Computed values

crystal	symmetry	functional	remark	energy of mixing from SnGe and SnC in the C2/m structure [meV/atom]
Sn2GeC	C2/m	DFT-r2SCAN	doubtful: the cell and its end members may not have kept one structure	135.5